First-principles data

At the r2SCAN with HSE06 band edges level, molybdenum substituting for vanadium (Mo<sub>V</sub>) in columbite-type MgV<sub>2</sub>O<sub>6</sub> (remark: further charges may be stable) shows a 0–0 transition energy for hole capture starting from charge state 0 of 2.64 eV, a Franck–Condon shift for hole capture at charge 0 of 0.85 eV, a ⟨ħω⟩ (h⁺ capture, initial q = 0) of 82 meV, a Huang–Rhys factor S (lower bound, hole capture, q = 0) of 10.3, a classical barrier for nonradiative hole capture in charge state 0 of 0.94 eV and a PL peak position for radiative hole capture by the 0 charge state of 1.79 eV. At the r2SCAN with HSE06 band edges level, an antimony monovacancy (V<sub>Sb</sub>) in Ga<sub>2</sub>SbP (space group I-42d, no. 122) (remark: further charges may be stable) shows a ZPL of the conduction-band-to-defect transition (initial charge state +1) of 0.89 eV, a relaxation energy for electron capture in charge state +1 of 0.25 eV, a mean phonon energy E<sub>ph</sub> for capture of an electron by the +1 charge state of 17 meV, a classical barrier for nonradiative electron capture in the +1 charge state of 0.42 eV, an emission peak energy for radiative electron capture in charge state +1 of 0.64 eV and a free-to-bound emission linewidth at room temperature (electron capture in charge state +1) of 0.27 eV. At the r2SCAN with HSE06 band edges level, interstitial hydrogen (H<sub>i</sub>) in Ca<sub>3</sub>Ge<sub>4</sub> (space group P6<sub>3</sub>/m, no. 176) (remark: further charges may be stable) shows a 0–0 transition energy for hole capture starting from charge state -1 of 0.42 eV, a Franck–Condon shift for hole capture at charge -1 of 0.08 eV, a PL peak position for radiative hole capture by the -1 charge state of 0.34 eV and an emission linewidth at room temperature for hole capture by the -1 charge state of 0.16 eV. According to r2SCAN with HSE06 band edges, chlorine substituting for oxygen (Cl<sub>O</sub>) in scheelite-type LaAsO<sub>4</sub> has a 0–0 transition energy for hole capture starting from charge state -1 of 3.74 eV, a Franck–Condon shift for hole capture at charge -1 of 1.37 eV, a ⟨ħω⟩ (h⁺ capture, initial q = -1) of 60 meV, a Huang–Rhys factor S (lower bound, hole capture, q = -1) of 22.6, a classical barrier for nonradiative hole capture in charge state -1 of 1.03 eV and a PL peak position for radiative hole capture by the -1 charge state of 2.37 eV. According to r2SCAN with HSE06 band edges, Ba vacancy in Ba3In2O6 (space group I4/mmm) (site 4e at 0 0 0.18) (remark: further charges may be stable) has a ZPL of the conduction-band-to-defect transition (initial charge state -1) of 1.49 eV, a relaxation energy for electron capture in charge state -1 of 0.78 eV, a mean phonon energy E<sub>ph</sub> for capture of an electron by the -1 charge state of 41 meV, a Huang–Rhys factor (lower bound) for electron capture in the -1 charge state of 19.1, a classical barrier for nonradiative electron capture in the -1 charge state of 0.16 eV and an emission peak energy for radiative electron capture in charge state -1 of 0.71 eV. According to r2SCAN with HSE06 band edges, a barium monovacancy (V<sub>Ba</sub>) in BaPdTeO<sub>6</sub> (space group P312, no. 149) has a ZPL of the conduction-band-to-defect transition (initial charge state -1) of 2.38 eV, a relaxation energy for electron capture in charge state -1 of 0.58 eV, a mean phonon energy E<sub>ph</sub> for capture of an electron by the -1 charge state of 57 meV, a Huang–Rhys factor (lower bound) for electron capture in the -1 charge state of 10.1, a classical barrier for nonradiative electron capture in the -1 charge state of 1.39 eV and an emission peak energy for radiative electron capture in charge state -1 of 1.80 eV. At the HSE06 level, silicon substituting for vanadium (Si<sub>V</sub>) in brannerite-type ZnV<sub>2</sub>O<sub>6</sub> (space group C2/m, no. 12) (remark: further charges may be stable) shows a ZPL of the conduction-band-to-defect transition (initial charge state 0) of 2.57 eV, a relaxation energy for electron capture in charge state 0 of 1.28 eV, a mean phonon energy E<sub>ph</sub> for capture of an electron by the 0 charge state of 63 meV, a Huang–Rhys factor (lower bound) for electron capture in the 0 charge state of 20.2, a classical barrier for nonradiative electron capture in the 0 charge state of 0.33 eV and an emission peak energy for radiative electron capture in charge state 0 of 1.30 eV. At the HSE06 level, a substitutional gallium atom (Ga<sub>C</sub>) in C (space group Fd-3m, no. 227) shows a ZPL of the conduction-band-to-defect transition (initial charge state 0) of 4.24 eV and a mean phonon energy E<sub>ph</sub> for capture of an electron by the 0 charge state of 137 meV. At the r2SCAN with HSE06 band edges level, europium substituting for cadmium (Eu<sub>Cd</sub>) in chalcopyrite CdSiAs<sub>2</sub> shows a ZPL of the conduction-band-to-defect transition (initial charge state +1) of 1.07 eV, a relaxation energy for electron capture in charge state +1 of 0.13 eV, a mean phonon energy E<sub>ph</sub> for capture of an electron by the +1 charge state of 28 meV, a classical barrier for nonradiative electron capture in the +1 charge state of 1.76 eV, an emission peak energy for radiative electron capture in charge state +1 of 0.94 eV and a free-to-bound emission linewidth at room temperature (electron capture in charge state +1) of 0.20 eV. At the r2SCAN with HSE06 band edges level, lanthanum substituting for calcium (La<sub>Ca</sub>) in scheelite-type CaMoO<sub>4</sub> (space group I4<sub>1</sub>/a, no. 88) (remark: further charges may be stable) shows a 0–0 transition energy for hole capture starting from charge state 0 of 3.78 eV, a Franck–Condon shift for hole capture at charge 0 of 0.91 eV, a ⟨ħω⟩ (h⁺ capture, initial q = 0) of 85 meV, a Huang–Rhys factor S (lower bound, hole capture, q = 0) of 10.7, a classical barrier for nonradiative hole capture in charge state 0 of 2.28 eV and a PL peak position for radiative hole capture by the 0 charge state of 2.88 eV. At the r2SCAN with HSE06 band edges level, Cl on O's site in delafossite YCuO2 (space group R-3m) (remark: further charges may be stable) shows a 0–0 transition energy for hole capture starting from charge state 0 of 2.67 eV, a Franck–Condon shift for hole capture at charge 0 of 0.77 eV, a ⟨ħω⟩ (h⁺ capture, initial q = 0) of 47 meV, a classical barrier for nonradiative hole capture in charge state 0 of 1.18 eV, a PL peak position for radiative hole capture by the 0 charge state of 1.90 eV and an emission linewidth at room temperature for hole capture by the 0 charge state of 0.53 eV. At the r2SCAN+rVV10 with HSE06 band edges level, silicon substituting for gallium (Si<sub>Ga</sub>) in GaAlSb<sub>2</sub> (space group I-42d, no. 122) shows a 0–0 transition energy for hole capture starting from charge state -1 of 1.08 eV and a Franck–Condon shift for hole capture at charge -1 of 1.13 eV. According to r2SCAN with HSE06 band edges, molybdenum substituting for vanadium (Mo<sub>V</sub>) in Mg<sub>3</sub>V<sub>2</sub>O<sub>8</sub> (space group R-3m, no. 166) (remark: further charges may be stable) has a 0–0 transition energy for hole capture starting from charge state 0 of 3.91 eV. At the r2SCAN+rVV10 with HSE06 band edges level, fluorine substituting for sulfur (F<sub>S</sub>) in MgCd<sub>4</sub>S<sub>5</sub> (space group R3m, no. 160) (on the 3a site, fractional coordinates 0, 0, 0.35) shows a 0–0 transition energy for hole capture starting from charge state -1 of 2.00 eV, a Franck–Condon shift for hole capture at charge -1 of 0.78 eV, a ⟨ħω⟩ (h⁺ capture, initial q = -1) of 26 meV, a Huang–Rhys factor S (lower bound, hole capture, q = -1) of 29.6, a classical barrier for nonradiative hole capture in charge state -1 of 0.47 eV and a PL peak position for radiative hole capture by the -1 charge state of 1.21 eV. At the r2SCAN with HSE06 band edges level, a platinum monovacancy (V<sub>Pt</sub>) in Ba<sub>4</sub>PtTi<sub>2</sub>O<sub>10</sub> (space group Cmce, no. 64) (remark: further charges may be stable) shows a ZPL of the conduction-band-to-defect transition (initial charge state -3) of 2.68 eV, a relaxation energy for electron capture in charge state -3 of 0.95 eV, a mean phonon energy E<sub>ph</sub> for capture of an electron by the -3 charge state of 48 meV, a Huang–Rhys factor (lower bound) for electron capture in the -3 charge state of 19.8, a classical barrier for nonradiative electron capture in the -3 charge state of 0.79 eV and an emission peak energy for radiative electron capture in charge state -3 of 1.73 eV. At the r2SCAN with HSE06 band edges level, aluminum substituting for silicon (Al<sub>Si</sub>) in NaCaSiO<sub>3</sub>(OH) (space group P2<sub>1</sub>, no. 4) (remark: further charges may be stable) shows a ZPL of the conduction-band-to-defect transition (initial charge state 0) of 4.35 eV, a relaxation energy for electron capture in charge state 0 of 1.46 eV, a mean phonon energy E<sub>ph</sub> for capture of an electron by the 0 charge state of 75 meV, a Huang–Rhys factor (lower bound) for electron capture in the 0 charge state of 19.4, a classical barrier for nonradiative electron capture in the 0 charge state of 1.43 eV and an emission peak energy for radiative electron capture in charge state 0 of 2.89 eV. According to r2SCAN with HSE06 band edges, lithium substituting for magnesium (Li<sub>Mg</sub>) in Mg<sub>2</sub>CdZnS<sub>4</sub> (space group I-42m, no. 121) has a ZPL of the conduction-band-to-defect transition (initial charge state 0) of 2.60 eV, a relaxation energy for electron capture in charge state 0 of 0.72 eV, a mean phonon energy E<sub>ph</sub> for capture of an electron by the 0 charge state of 30 meV, a Huang–Rhys factor (lower bound) for electron capture in the 0 charge state of 24.5, a classical barrier for nonradiative electron capture in the 0 charge state of 1.21 eV and an emission peak energy for radiative electron capture in charge state 0 of 1.87 eV. At the r2SCAN with HSE06 band edges level, niobium substituting for hafnium (Nb<sub>Hf</sub>) in Cu<sub>2</sub>HfSe<sub>3</sub> (space group C2/m, no. 12) shows a ZPL of the conduction-band-to-defect transition (initial charge state +1) of 0.65 eV, a relaxation energy for electron capture in charge state +1 of 0.15 eV, a mean phonon energy E<sub>ph</sub> for capture of an electron by the +1 charge state of 22 meV, a Huang–Rhys factor (lower bound) for electron capture in the +1 charge state of 6.6, a classical barrier for nonradiative electron capture in the +1 charge state of 0.42 eV and an emission peak energy for radiative electron capture in charge state +1 of 0.50 eV. At the HSE06 level, interstitial copper (Cu<sub>i</sub>) in polar orthorhombic ZrO<sub>2</sub> (remark: further charges may be stable) shows a ZPL of the conduction-band-to-defect transition (initial charge state +2) of 3.41 eV, a relaxation energy for electron capture in charge state +2 of 1.25 eV, an emission peak energy for radiative electron capture in charge state +2 of 2.16 eV and a free-to-bound emission linewidth at room temperature (electron capture in charge state +2) of 0.74 eV. At the r2SCAN with HSE06 band edges level, Sn vacancy in Zn2SnSiN4 (space group Pmn21) shows a 0–0 transition energy for hole capture starting from charge state +1 of 1.52 eV, a Franck–Condon shift for hole capture at charge +1 of 0.58 eV, a ⟨ħω⟩ (h⁺ capture, initial q = +1) of 77 meV, a Huang–Rhys factor S (lower bound, hole capture, q = +1) of 7.6, a classical barrier for nonradiative hole capture in charge state +1 of 0.38 eV and a PL peak position for radiative hole capture by the +1 charge state of 0.94 eV. At the r2SCAN+rVV10 with HSE06 band edges level, indium substituting for tin (In<sub>Sn</sub>) in Ba<sub>5</sub>SnTe<sub>6</sub> (space group C2/m, no. 12) shows a ZPL of the conduction-band-to-defect transition (initial charge state 0) of 1.35 eV, a relaxation energy for electron capture in charge state 0 of 0.41 eV, a mean phonon energy E<sub>ph</sub> for capture of an electron by the 0 charge state of 10 meV, a Huang–Rhys factor (lower bound) for electron capture in the 0 charge state of 40.1, a classical barrier for nonradiative electron capture in the 0 charge state of 0.52 eV and an emission peak energy for radiative electron capture in charge state 0 of 0.93 eV. According to r2SCAN with HSE06 band edges, O vacancy in Al17O21N3 (space group P1) (site 1a at 0.84 0.58 0.82) (remark: further charges may be stable) has a ZPL of the conduction-band-to-defect transition (initial charge state +1) of 3.06 eV, a relaxation energy for electron capture in charge state +1 of 1.42 eV, a mean phonon energy E<sub>ph</sub> for capture of an electron by the +1 charge state of 69 meV, a Huang–Rhys factor (lower bound) for electron capture in the +1 charge state of 20.7, a classical barrier for nonradiative electron capture in the +1 charge state of 0.48 eV and an emission peak energy for radiative electron capture in charge state +1 of 1.65 eV. According to HSE06, thulium substituting for lithium (Tm<sub>Li</sub>) in Li<sub>2</sub>TaNbO<sub>6</sub> (space group R3, no. 146) (on the 3a site, fractional coordinates 0, 0, 0) (remark: further charges may be stable) has a 0–0 transition energy for hole capture starting from charge state +1 of 4.41 eV, a Franck–Condon shift for hole capture at charge +1 of 0.92 eV, a ⟨ħω⟩ (h⁺ capture, initial q = +1) of 93 meV, a Huang–Rhys factor S (lower bound, hole capture, q = +1) of 9.8, a classical barrier for nonradiative hole capture in charge state +1 of 3.33 eV and a PL peak position for radiative hole capture by the +1 charge state of 3.49 eV. According to r2SCAN with HSE06 band edges, indium substituting for tin (In<sub>Sn</sub>) in Al<sub>2</sub>Sn(BO<sub>3</sub>)<sub>2</sub>F<sub>2</sub> (space group I4<sub>1</sub>/amd, no. 141) has a ZPL of the conduction-band-to-defect transition (initial charge state 0) of 2.91 eV, a relaxation energy for electron capture in charge state 0 of 1.29 eV, a mean phonon energy E<sub>ph</sub> for capture of an electron by the 0 charge state of 57 meV, a Huang–Rhys factor (lower bound) for electron capture in the 0 charge state of 22.8, a classical barrier for nonradiative electron capture in the 0 charge state of 0.51 eV and an emission peak energy for radiative electron capture in charge state 0 of 1.62 eV.